First-principles data

optB88-vdW gives B4Nb3Ti [No. 8] (remark: doubtful: it includes the strain energy of another functional's geometry) an enthalpy of formation of -0.8 eV per atom.

DFT (r2SCAN) gives a Sr3Al gate electrode on a-Al2O3 (remark: a learned potential made the glass; this method failed a lab check: effective work function on HfO₂) a metal gate effective work function of 3.256 eV.